First-principles data

Within PBE, Hf6SnSiO16 in #12 is found to have a unit-cell volume (48 atoms) of 580.2 Å³.
Within r2SCAN+U, Ba4Y2Cu6O13 in #69 is found to have a unit cell volume (100 atoms) of 1414 Å³ and a volume per atom of 14.14 Å³.
Within r2SCAN+rVV10, K2BrCl5 in #14 is found to have a cell volume V of 454.7 Å³, a number of atoms in the cell of 16 and a volume per atom of 28.42 Å³.
Within PET-OMat-S (machine-learned potential), VGa in Cmcm is found to have a unit cell volume (8 atoms) of 114.1 Å³.
Within r²SCAN, Zr2C in #166 is found to have a cell volume V (hexagonal axes) of 156.2 Å³, a number of formula units Z of 3 and a volume per atom of 17.35 Å³.
HfMoN2 in #58 was studied in PET-OMAD-S (machine-learned potential), where its volume of the conventional unit cell (8 atoms) equals 86.07 Å³ and its volume per atom equals 10.76 Å³.
Within HSE06, K2CN2 in #12 is found to have a unit cell volume of 183.3 Å³ and a number of formula units Z of 2.
MnFe2P6 in #58 was studied in PBE, where its cell volume V (Z = 2) equals 232.7 Å³.
Within PBE, VCr2AlO6 in #146 (remark: not the ground state) is found to have a unit cell volume (hexagonal axes) of 291.8 Å³, a number of atoms in the cell of 30 and a volume per atom of 9.726 Å³.
CaC2 in #136 was studied in rev-vdW-DF2, where its unit cell volume (6 atoms) equals 102.2 Å³.
Within r2SCAN+rVV10, MgZn2(CO3)3 in C2/c is found to have a conventional cell volume (60 atoms) of 552.6 Å³.
SrAl3Si in I4mm was studied in r²SCAN, where its unit cell volume (10 atoms) equals 212.1 Å³ and its volume per atom equals 21.21 Å³.
La4AuAg2Ga in #166 was studied in PET-OMat-S (machine-learned potential), where its unit cell volume (hexagonal axes, 24 atoms) equals 660.9 Å³.
ScCu4Cd in #216 was studied in optPBE-vdW, where its unit cell volume equals 358.7 Å³ and its number of formula units Z equals 4.
CGe8Si3 in #156 was studied in GFN1-xTB (tight binding), where its volume of the conventional unit cell (12 atoms) equals 258.1 Å³.
Li2AgAl in #216 was studied in r²SCAN, where its cell volume equals 246.9 Å³ and its number of atoms in the cell equals 16.